DFT results

compound, symmetry, theory, mean atomic volume [A^3/atom]
Nb2MoRh, "Fm-3m, #225", r2SCAN meta-GGA, 16.3